Formula, Space group, Method, Result
Ag1 Cs3 O8 P2, C2/m, DFT (r2SCAN), Cs 5p electron count per atom (filled states) 6.0; band center ε_5p − E_VBM of occupied Cs states -6.34 eV; Ag 4d electron count per atom (filled states) 9.1; band center ε_4d − E_VBM of occupied Ag states -3.87 eV; P 3p electron count per atom (filled states) 1.1; band center ε_3p − E_VBM of occupied P states -4.43 eV
strontium europium vanadium oxide (Sr₂EuV₂O₈), R-3m, DFT (r2SCAN), Eu 5d electron count per atom (filled states) 0.8; band center ε_5d − E_VBM of occupied Eu states -5.89 eV; Eu 4f electron count per atom (filled states) 6.9; band center ε_4f − E_VBM of occupied Eu states -0.10 eV; V 3d electron count per atom (filled states) 3.0; band center ε_3d − E_VBM of occupied V states -6.55 eV
B1 Be2 F2 K1 O3, R-3c, DFT (r2SCAN), F 2p electron count per atom (filled states) 5.7; band center ε_2p − E_VBM of occupied F states -1.74 eV
yttrium manganese germanide (YMnGe), P4/nmm, DFT (r2SCAN), Ge 4p electron count per atom (filled states) 3.5; Ge 4p-band center vs. EF (occupied states) -2.84 eV
Ir-Cu-Al compound Ir₂CuAl₈, Immm, DFT (r2SCAN), Ir 5d electron count per atom (filled states) 8.2; Ir 5d-band center vs. EF (occupied states) -3.84 eV; Cu 3d electron count per atom (filled states) 9.7; Cu 3d-band center vs. EF (occupied states) -3.89 eV; Al 3p electron count per atom (filled states) 2.2; Al 3p-band center vs. EF (occupied states) -4.51 eV
buetschliite-type K₂Mn(SeO₃)₂, -, r2SCAN+U, K 3p electron count per atom (filled states) 6.0; band center ε_3p − E_VBM of occupied K states -12.93 eV; Mn 3d electron count per atom (filled states) 5.2; band center ε_3d − E_VBM of occupied Mn states -2.32 eV; Se 4p electron count per atom (filled states) 2.1; band center ε_4p − E_VBM of occupied Se states -5.76 eV
Al2Te4O11, P21/c, DFT (r2SCAN), Al 3p electron count per atom (filled states) 0.7; band center ε_3p − E_VBM of occupied Al states -4.39 eV; Te 5s electron count per atom (filled states) 1.4; band center ε_5s − E_VBM of occupied Te states -8.10 eV; Te 5p electron count per atom (filled states) 1.9; band center ε_5p − E_VBM of occupied Te states -4.32 eV
Zr-Ni-Ir-Zn compound ZrNiIrZn, I-4m2, DFT (r2SCAN), Zn 3d electron count per atom (filled states) 9.9; Zn 3d-band center vs. EF (occupied states) -7.37 eV
Fe1 La1 Mg1 Ni1 O6, Pc, r2SCAN+U, Fe 3d electron count per atom (filled states) 5.6; Fe 3d-band center vs. EF (occupied states) -6.17 eV; O 2p electron count per atom (filled states) 5.0; O 2p-band center vs. EF (occupied states) -2.97 eV
La-Pd-Pt-Ga compound LaPdPtGa₂, P4/nmm, DFT (r2SCAN), Pt 5d electron count per atom (filled states) 8.9; Pt 5d-band center vs. EF (occupied states) -3.59 eV; Ga 4s electron count per atom (filled states) 1.2; Ga 4s-band center vs. EF (occupied states) -6.67 eV; Ga 4p electron count per atom (filled states) 2.1; Ga 4p-band center vs. EF (occupied states) -2.95 eV
MnCr2AsO8, Cmmm, r2SCAN+U, As 4p electron count per atom (filled states) 1.1; As 4p-band center vs. EF (occupied states) -6.85 eV; O 2p electron count per atom (filled states) 4.9; O 2p-band center vs. EF (occupied states) -3.99 eV
Fe-Rh-Zn-Ga compound FeRh₄Zn₂Ga, P4/mmm, DFT (r2SCAN), Ga 4s electron count per atom (filled states) 1.2; Ga 4s-band center vs. EF (occupied states) -7.31 eV; Ga 4p electron count per atom (filled states) 2.4; Ga 4p-band center vs. EF (occupied states) -3.95 eV
TlHgAuTe2, P2/c, r2SCAN+rVV10, Tl 6s electron count per atom (filled states) 1.9; Tl 6s-band center vs. EF (occupied states) -5.26 eV; Tl 6p electron count per atom (filled states) 1.3; Hg 5d electron count per atom (filled states) 10; Hg 5d-band center vs. EF (occupied states) -7.09 eV; Au 5d electron count per atom (filled states) 9.7
La-Rh-In compound La₂Rh₂In, Immm, DFT (r2SCAN), La 5d electron count per atom (filled states) 2.1; La 5d-band center vs. EF (occupied states) -2.17 eV; La 4f electron count per atom (filled states) 0.2; La 4f-band center vs. EF (occupied states) -1.69 eV; Rh 4d electron count per atom (filled states) 8.4; Rh 4d-band center vs. EF (occupied states) -2.18 eV
lanthanum platinum bismuth antimonide (La₂Pt₄BiSb₃), P-4m2, DFT (r2SCAN), Bi 6s electron count per atom (filled states) 1.8; Bi 6s-band center vs. EF (occupied states) -11.46 eV; Bi 6p electron count per atom (filled states) 3.2; Bi 6p-band center vs. EF (occupied states) -4.06 eV; Sb 5s electron count per atom (filled states) 1.6; Sb 5s-band center vs. EF (occupied states) -10.21 eV
lithium magnesium scandium selenide (LiMg₂ScSe₄), P2/m, DFT (r2SCAN), Sc 3d electron count per atom (filled states) 1.6; Se 4p electron count per atom (filled states) 5.2; band center ε_4p − E_VBM of occupied Se states -2.24 eV
terbium copper aluminum germanide (Tb₃CuAl₃Ge₂), P-62m, DFT (r2SCAN), Tb 5d electron count per atom (filled states) 2.3; Tb 5d-band center vs. EF (occupied states) -2.56 eV; Cu 3d electron count per atom (filled states) 9.7; Cu 3d-band center vs. EF (occupied states) -3.85 eV; Al 3p electron count per atom (filled states) 2.2; Al 3p-band center vs. EF (occupied states) -3.36 eV
C₄H₈ClNO₂S, P2₁/c, r2SCAN+rVV10, N 2p electron count per atom (filled states) 3.0; band center ε_2p − E_VBM of occupied N states -4.90 eV; S 3p electron count per atom (filled states) 3.5; band center ε_3p − E_VBM of occupied S states -3.39 eV; Cl 3p electron count per atom (filled states) 5.7; band center ε_3p − E_VBM of occupied Cl states -0.70 eV
Ti-V compound TiV₂, P6₃/mmc, DFT (r2SCAN), Ti 3d electron count per atom (filled states) 2.8; Ti 3d-band center vs. EF (occupied states) -0.97 eV; V 3d electron count per atom (filled states) 4.1; V 3d-band center vs. EF (occupied states) -1.20 eV
calcium aluminum phosphide (Ca₁₁AlP₉), Iba2, DFT (r2SCAN), Al 3p electron count per atom (filled states) 2.0; P 3p electron count per atom (filled states) 4.7; band center ε_3p − E_VBM of occupied P states -1.69 eV
Ga2 O6 Te1 Zn1, C2/c, DFT (r2SCAN), Te 5s electron count per atom (filled states) 1.5; band center ε_5s − E_VBM of occupied Te states -8.48 eV; Te 5p electron count per atom (filled states) 1.8; band center ε_5p − E_VBM of occupied Te states -4.85 eV; O 2p electron count per atom (filled states) 5.0; band center ε_2p − E_VBM of occupied O states -3.09 eV
manganese palladium arsenide (MnPdAs), P2₁/m, DFT (r2SCAN), Mn 3d electron count per atom (filled states) 5.6; Mn 3d-band center vs. EF (occupied states) -3.24 eV; Pd 4d electron count per atom (filled states) 9.3; Pd 4d-band center vs. EF (occupied states) -3.15 eV; As 4s electron count per atom (filled states) 1.7; As 4s-band center vs. EF (occupied states) -11.44 eV
Co3Ni7, Amm2, DFT (r2SCAN), Co 3d electron count per atom (filled states) 7.7; Co 3d-band center vs. EF (occupied states) -3.08 eV; Ni 3d electron count per atom (filled states) 8.8; Ni 3d-band center vs. EF (occupied states) -2.43 eV
Ag1 Cu1 Mg3 Pd1 Y3, P-6, DFT (r2SCAN), Ag 4d electron count per atom (filled states) 9.8; Ag 4d-band center vs. EF (occupied states) -5.38 eV